Mn3SnGe2 in P6/mmm by DFT-HSE06 (remark: other calculations of this phase find no net moment) → total magnetization 8.72 μB per formula unit
Mg2Sc2MoWO8 in C2/m by DFT-r2SCAN (remark: not the ground state; doubtful: a reported test of magnetic order or of stability may not show what is said of it) → total magnetization 0.00 μB per formula unit
Sc2Hf3Ti7N12 in Cmmm by DFT-r2SCAN → total magnetization 0.00 μB per formula unit
Sr2ScRuO6 in P21/m by DFT-r2SCAN → total magnetization 0.00 μB per formula unit